Simulation summary

1. CNORb (R3m): MACE-MPA-0 (machine-learned potential) unit cell volume (hexagonal axes, 12 atoms) 282.0 Å³